DFT results

| Crystal | Space group | Functional | Magnetic moment [μB per formula unit] |
|---|---|---|---|
| Ag₃CdO₄ | Pm3̄n, No. 223 | DFT-r2SCAN | 0.00 |
| Ca₄AgTe₅ | P3m1, No. 156 | DFT-r2SCAN | 0.00 |
| LiAgFeF6 | C2 | r2SCAN+U | 0.00 |
| CaLa3Ni4O12 | Im-3 | DFT-r2SCAN | 3.0 |
| CrCoRh₂ | Pmmm, No. 47 | DFT-r2SCAN | 0.00 |
| YMgAl | P6̄2m, No. 189 | DFT-r2SCAN | 0.00 |
| BaCaMo₂O₈ | P3̄m1, No. 164 | DFT-HSE06 | 0.00 |
| Ca2Rh2Al | Immm | DFT-r2SCAN | 0.00 |